formula, symmetry, method, result
MgCaSrP₂, Cmc2₁, r²SCAN+rVV10, hole effective mass along the c axis 0.27 m0; mh* along b 1.2 m0; hole effective mass along the a axis 1.5 m0
Cu₄Na₂S₃, C2/m, r2SCAN meta-GGA, mh* along b 0.19 m0; valence-band hole effective mass at an angle of 6° to c 2.0 m0; hole mass 6° off the bc-plane normal 4.8 m0
Cs4AsH, C2/c, r²SCAN+rVV10, hole mass 12° off the bc-plane normal 2.3 m0; mh* along b 3.4 m0; valence-band hole effective mass at an angle of 12° to c 7.5 m0
MgPTe₃, R3̄, r²SCAN+rVV10, hole eff. mass (ab plane) 0.58 m0; hole effective mass along the c axis 8.1 m0